First-principles data

* C18H36Cl4N8O6Pt (P-1): r2SCAN+rVV10 cohesive energy Ec including the spin-orbit interaction 4.22 eV/atom
* NH3 (P2_13): r2SCAN+rVV10 cV(298 K) 2.50 J g⁻¹ K⁻¹
* Fe2Ni5Al (I4/mmm): r2SCAN (remark: metallic, and in good metals electrons carry most of the heat) Pugh ratio (K/G) 2.14, longitudinal elastic wave velocity (vl) 6.22 km s⁻¹, transverse speed of sound 3.33 km s⁻¹, average sound velocity 3.72 km s⁻¹, Debye temperature θD 497 K, minimal lattice thermal conductivity (k_min) 1.4 W/mK
* Pt2VS6 (P-1), temperature: 300 K: r2SCAN+rVV10 phonon frequency at 50% of cumulative κ_lat (grain size 100 nm) 42 cm-1, phonon frequency at 90% of cumulative κ_lat (grain size 100 nm) 107 cm-1